Simulation summary

| compound | theory | remark | minimum thermal conductivity at room temperature (Cahill-Pohl model) [W/(m·K)] | high-temperature k$_{min}$ from the Cahill model [W/(m·K)] | speed of sound (longitudinal) [km/s] | transverse sound velocity [km/s] |
|---|---|---|---|---|---|---|
| amorphous Zn$_{0.6}$In$_{0.4}$O$_{1.2}$ | r2SCAN+rVV10 | a learned potential made the glass | 0.89 | 0.99 | 4.94 | 2.41 |
| amorphous As$_{17}$Ge$_{50}$S$_9$Se$_{24}$ | r2SCAN+rVV10 | a learned potential made the glass; its conductivities tend to be high | 0.43 | 0.44 | 3.24 | 1.81 |
| amorphous Sb30Te70 | r2SCAN+rVV10 | a learned potential made the glass; its conductivities tend to be high | 0.23 | 0.23 | 2.21 | 1.16 |
| amorphous TiO$_2$-Nb$_2$O$_5$-Bi$_2$O$_3$-TeO$_2$ (44.2 mol% TiO$_2$, 6.1 mol% Nb$_2$O$_5$ and 4.4 mol% Bi$_2$O$_3$, balance TeO$_2$) | r2SCAN+rVV10 | a learned potential made the glass | 0.75 | 0.80 | 3.99 | 2.23 |
| amorphous Sn$_{0.77}$Zr$_{0.23}$O$_2$ | r2SCAN+rVV10 | a learned potential made the glass | 0.98 | 1.1 | 5.42 | 2.77 |
| amorphous Ta$_{0.59}$Nb$_{0.41}$O$_{2.5}$ | r2SCAN+rVV10 | a learned potential made the glass | 0.73 | 0.78 | 3.92 | 2.22 |
| amorphous B$_{0.61}$H$_{0.31}$N$_{0.08}$ (ρ = 1.175 g/cm³) | r2SCAN+rVV10 | a learned potential made the glass | 1.2 | 1.4 | 5.88 | 3.59 |
| amorphous Al$_2$O$_3$-HfO$_2$-La$_2$O$_3$ (34.6 mol% Al$_2$O$_3$ and 12.5 mol% La$_2$O$_3$, balance HfO$_2$) | r2SCAN+rVV10 | a learned potential made the glass | 0.99 | 1.1 | 5.30 | 2.82 |
| amorphous Zn$_{0.38}$Sn$_{0.33}$In$_{0.29}$O$_{1.475}$ | r2SCAN+rVV10 | a learned potential made the glass | 0.92 | 1.0 | 4.96 | 2.51 |
| amorphous Ge$_{28}$S$_{56}$Se$_{16}$ | r2SCAN+rVV10 | a learned potential made the glass; its conductivities tend to be high | 0.28 | 0.28 | 2.30 | 1.28 |
| amorphous HfO$_2$-SiO$_2$-La$_2$O$_3$ (26.4 mol% SiO$_2$ and 9.9 mol% La$_2$O$_3$, balance HfO$_2$) | r2SCAN+rVV10 | a learned potential made the glass | 0.87 | 0.95 | 4.64 | 2.46 |
| amorphous Al$_{0.56}$Si$_{0.44}$O$_x$N$_y$ (N/(N+O) = 0.29) | r2SCAN+rVV10 | a learned potential made the glass | 1.4 | 1.9 | 8.14 | 4.61 |
| amorphous As$_{33}$Ge$_{35}$Se$_{32}$ | r2SCAN+rVV10 | a learned potential made the glass; its conductivities tend to be high | 0.38 | 0.39 | 2.95 | 1.63 |
| amorphous SiO$_2$-Al$_2$O$_3$-P$_2$O$_5$ (25.2 mol% Al$_2$O$_3$ and 7.3 mol% P$_2$O$_5$, balance SiO$_2$) | r2SCAN+rVV10 | a learned potential made the glass | 1.2 | 1.4 | 6.38 | 3.71 |
| amorphous Al$_2$O$_3$-SiO$_2$-ZrO$_2$ (36.9 mol% SiO$_2$ and 21.3 mol% ZrO$_2$, balance Al$_2$O$_3$) | r2SCAN+rVV10 | a learned potential made the glass | 1.3 | 1.6 | 7.00 | 3.85 |
| amorphous As$_{21}$Ge$_{40}$Te$_{39}$ | r2SCAN+rVV10 | a learned potential made the glass; its conductivities tend to be high | 0.33 | 0.34 | 2.74 | 1.52 |
| amorphous Hf53Si24Al23 oxide | r2SCAN+rVV10 | a learned potential made the glass | 0.96 | 1.1 | 4.99 | 2.69 |
| amorphous SnO$_2$-In$_2$O$_3$-ZnO-Ga$_2$O$_3$ (13.1 mol% In$_2$O$_3$, 13.1 mol% ZnO and 6 mol% Ga$_2$O$_3$, balance SnO$_2$) | r2SCAN+rVV10 | a learned potential made the glass | 0.98 | 1.1 | 5.27 | 2.72 |